| crystal | space group | functional | plasma frequency [eV] | root-mean-square Fermi velocity [×10⁵ m/s] | ρλ [×10⁻¹⁶ Ω m²] | lowest plasma frequency ω$_{p}$ [eV] | Drude plasma energy (maximum over directions) [eV] | resistivity × MFP along the best axis [×10⁻¹⁶ Ω m²] |
|---|---|---|---|---|---|---|---|---|
| Y$_{2}$RuSi$_{2}$ | C2/m | DFT (r2SCAN) | 2.14 | 2.58 | 31.0 | 1.77 | 2.34 | 25.4 |